DFT results

[r2SCAN] Au₂AgMnS₄ (space group I-42m): unit cell volume (16 atoms) = 343.3 Å³
[PET-OMat-S+D3(BJ) (machine-learned potential)] Zn₂As₂O₇ (space group C2/m): unit cell volume = 268.1 Å³, number of atoms in the cell = 22
[r2SCAN] TcCoBi₂O₆ (space group R3): unit cell volume (hexagonal axes, Z = 3) = 381.9 Å³, volume per atom = 12.73 Å³
[HSE06] AlSiO3 (space group P-31m): unit cell volume (Z = 2) = 107.2 Å³, volume per atom = 10.72 Å³